DFT results

Sr$_2$Pt$_2$O$_7$ (Fd$\bar{3}$m, cubic) / DFT-r2SCAN / E above hull: 64 meV atom⁻¹ / cohesive energy E$_c$: 4.67 eV per atom / density of states at the Fermi level: 0.22 per eV per atom / Sommerfeld parameter γ from the bare DOS at E$_F$: 5.7 mJ/(mol K²) / mass per unit volume: 7.82 g/cm^3 / spin-orbit-corrected formation energy per atom: -1.532 eV per atom
Cu$_{12}$Ga$_3$Ge (P4/mmm, tetragonal) / DFT-r2SCAN / E above hull: 20 meV atom⁻¹ / cohesive energy E$_c$: 3.76 eV per atom / density of states at the Fermi level: 0.29 per eV per atom / Sommerfeld parameter γ from the bare DOS at E$_F$: 11.0 mJ/(mol K²) / mass per unit volume: 8.89 g/cm^3
Y4Zn5Si6 (Cmc21) / DFT-r2SCAN / E above hull: 41 meV atom⁻¹ / cohesive energy E$_c$: 4.01 eV per atom / density of states at the Fermi level: 0.09 per eV per atom / Sommerfeld parameter γ from the bare DOS at E$_F$: 3.0 mJ/(mol K²) / mass per unit volume: 4.92 g/cm^3
Sn$_3$AsS$_2$ (I4/mmm, tetragonal) / DFT-r2SCAN / E above hull: 85 meV atom⁻¹ / cohesive energy E$_c$: 3.36 eV per atom / density of states at the Fermi level: 0.17 per eV per atom / Sommerfeld parameter γ from the bare DOS at E$_F$: 2.46 mJ/(mol K²) / mass per unit volume: 5.62 g/cm^3 / spin-orbit-corrected formation energy per atom: -0.256 eV per atom
MnPd$_8$Ge$_2$ (C2/m, monoclinic) / DFT-r2SCAN / E above hull: 47 meV atom⁻¹ / cohesive energy E$_c$: 4.38 eV per atom / density of states at the Fermi level: 0.33 per eV per atom / Sommerfeld parameter γ from the bare DOS at E$_F$: 8.6 mJ/(mol K²) / mass per unit volume: 10.54 g/cm^3
W$_6$Mo$_5$Fe (P$\bar{1}$, triclinic) / DFT-r2SCAN / E above hull: 64 meV atom⁻¹ / cohesive energy E$_c$: 6.66 eV per atom / density of states at the Fermi level: 0.41 per eV per atom / Sommerfeld parameter γ from the bare DOS at E$_F$: 11.8 mJ/(mol K²) / mass per unit volume: 14.59 g/cm^3 / spin-orbit-corrected formation energy per atom: 0.065 eV per atom
Ba$_6$PtSb$_2$ (P$\bar{6}$2m, hexagonal) / r2SCAN+rVV10 / E above hull: 94 meV atom⁻¹ / cohesive energy E$_c$: 3.67 eV per atom / density of states at the Fermi level: 0.89 per eV per atom / Sommerfeld parameter γ from the bare DOS at E$_F$: 18.81 mJ/(mol K²) / mass per unit volume: 5.98 g/cm^3 / spin-orbit-corrected formation energy per atom: -0.880 eV per atom
Mg8AgAu2 (Immm) / DFT-r2SCAN / E above hull: 39 meV atom⁻¹ / cohesive energy E$_c$: 2.45 eV per atom / density of states at the Fermi level: 0.32 per eV per atom / Sommerfeld parameter γ from the bare DOS at E$_F$: 8.4 mJ/(mol K²) / mass per unit volume: 5.36 g/cm^3 / spin-orbit-corrected formation energy per atom: -0.334 eV per atom
La8SbAs3Te4 (R-3m) / r2SCAN+rVV10 / E above hull: 9 meV atom⁻¹ / cohesive energy E$_c$: 5.34 eV per atom / density of states at the Fermi level: 0.42 per eV per atom / Sommerfeld parameter γ from the bare DOS at E$_F$: 15.7 mJ/(mol K²) / mass per unit volume: 6.34 g/cm^3 / spin-orbit-corrected formation energy per atom: -1.850 eV per atom
La8Sn5Bi (I-4) / DFT-r2SCAN / E above hull: 2 meV atom⁻¹ / cohesive energy E$_c$: 4.54 eV per atom / density of states at the Fermi level: 0.87 per eV per atom / Sommerfeld parameter γ from the bare DOS at E$_F$: 28.8 mJ/(mol K²) / mass per unit volume: 6.65 g/cm^3 / spin-orbit-corrected formation energy per atom: -0.965 eV per atom
La$_4$NiPd$_3$ (Pmm2, orthorhombic) / DFT-r2SCAN / E above hull: 10 meV atom⁻¹ / cohesive energy E$_c$: 4.77 eV per atom / density of states at the Fermi level: 0.70 per eV per atom / Sommerfeld parameter γ from the bare DOS at E$_F$: 13.28 mJ/(mol K²) / mass per unit volume: 7.78 g/cm^3
YVRu$_2$ (P4/mmm, tetragonal) / DFT-r2SCAN / E above hull: 84 meV atom⁻¹ / cohesive energy E$_c$: 5.61 eV per atom / density of states at the Fermi level: 0.65 per eV per atom / Sommerfeld parameter γ from the bare DOS at E$_F$: 6.12 mJ/(mol K²) / mass per unit volume: 8.69 g/cm^3